DFT results

Calculations on CuMoO3 (R-3m) with r2SCAN+U+rVV10 yield a cell volume V (hexagonal axes, Z = 18) of 1399 Å³ and a volume per atom of 15.54 Å³.
Calculations on GeP2Se4 (I-4m2) with DFT (PBE) yield a volume of the conventional unit cell of 301.8 Å³ and a number of atoms in the cell of 14.
Calculations on Ba2SmInSe5 (Cmc2_1) with LAK yield a unit cell volume (Z = 4) of 1157 Å³ and a volume per atom of 32.15 Å³.
With MACE-MPA-0 (machine-learned potential), we obtain for PdTe2 (C2/m) a unit cell volume of 152.5 Å³ and a number of formula units Z of 2.
Calculations on Ba2ScNaO4 (P4/mmm) with r2SCAN+D3(BJ)-ATM yield a unit cell volume (Z = 1) of 148.1 Å³.
Calculations on Hf2TiN3 (P-3m1) with CHGNet 0.3.0 (machine-learned potential) yield a unit cell volume of 66.27 Å³ and a number of formula units Z of 1.
With SevenNet-0 (machine-learned potential), we obtain for CuTaS3 (Pnma) a cell volume V (20 atoms) of 404.1 Å³.
With r2SCAN meta-GGA, we obtain for NaZn2 (Fd-3m) a volume of the unit cell of 434.9 Å³ and a number of formula units Z of 8.
With revPBE, we obtain for Li2CuSb (F-43m) a unit cell volume (16 atoms) of 263.8 Å³ and a volume per atom of 16.49 Å³.
With DFT (PBEsol), we obtain for FeNiB (Fmmm) a cell volume V (Z = 8) of 205.4 Å³.
With r2SCAN-L, we obtain for V2Co (I4/mcm) a cell volume of 150.3 Å³ and a number of formula units Z of 4.
Calculations on HoPd2Ge2 (I4/mmm) with r2SCAN meta-GGA yield a unit cell volume (Z = 2) of 180.3 Å³.
Calculations on Fe6B2Sn5 (Amm2) with DFT (PBE) yield a volume of the unit cell of 385.1 Å³ and a number of formula units Z of 2.
Calculations on AlBr3 (P21/c) with r2SCANh yield a unit cell volume (16 atoms) of 568.0 Å³ and a volume per atom of 35.50 Å³.
With r2SCAN meta-GGA, we obtain for CsNa2H3 (I4/mmm) a cell volume (12 atoms) of 234.2 Å³ and a volume per atom of 19.52 Å³.
With DFT (PBEsol), we obtain for Sc3Hf2N4 (R-3m) a unit cell volume (hexagonal axes, 27 atoms) of 341.7 Å³ and a volume per atom of 12.66 Å³.
Calculations on CsAgPu2S4 (Cmcm) with r2SCAN+rVV10 yield a unit cell volume (Z = 4) of 840.0 Å³ and a volume per atom of 26.25 Å³.
Calculations on WGeV (I4mm) with SevenNet-l3i5 (machine-learned potential) yield a volume of the unit cell (Z = 2) of 87.82 Å³.
With DFT-LDA, we obtain for Mg2CdZnTe4 (R3m) a unit-cell volume (hexagonal axes) of 759.1 Å³, a number of formula units Z of 3 and a volume per atom of 31.63 Å³.
Calculations on Hf2RuN3 (Immm) with SG4 yield a cell volume V of 129.5 Å³ and a number of atoms in the cell of 12.
With r2SCAN+rVV10, we obtain for Ba5PuS6 (C2/m) a unit-cell volume (24 atoms) of 737.8 Å³ and a volume per atom of 30.74 Å³.
Calculations on Pt2P (Cmc21) with r2SCAN meta-GGA yield a cell volume (24 atoms) of 369.1 Å³.
With DFT (PBEsol), we obtain for Al2SbBi (P-4m2) a unit-cell volume (Z = 1) of 122.4 Å³.
With r2SCANh, we obtain for Ba2Hg6ZrTi7O24 (R3) a unit cell volume (hexagonal axes, 120 atoms) of 1445 Å³.
With SevenNet-0 (machine-learned potential), we obtain for Ge2InGa3S8 (C222) a unit cell volume of 584.6 Å³ and a number of atoms in the cell of 28.
With r2SCAN meta-GGA, we obtain for UCo (I2_13) a cell volume V (16 atoms) of 245.1 Å³.
With Stillinger-Weber (force field), we obtain for Hg2ZnTeS2 (Imm2) a unit cell volume of 312.0 Å³ and a number of atoms in the cell of 12.
Calculations on Rb2Al2As2O7 (P-3m1) with r2SCAN meta-GGA yield a conventional cell volume of 223.9 Å³ and a number of formula units Z of 1.
With r2SCAN meta-GGA, we obtain for Os3Al2Si3 (P-1) a unit cell volume of 226.9 Å³ and a number of formula units Z of 2.
With r2SCAN meta-GGA, we obtain for PbB2O4 (P2/c) a unit cell volume of 675.9 Å³ and a number of atoms in the cell of 56.
With r2SCAN+rVV10, we obtain for RbKNpBr6 (P-31c) a unit-cell volume of 720.2 Å³ and a number of formula units Z of 2.
With r2SCAN meta-GGA, we obtain for ZnGePSb (Cm) a cell volume V of 193.0 Å³, a number of atoms in the cell of 8 and a volume per atom of 24.12 Å³.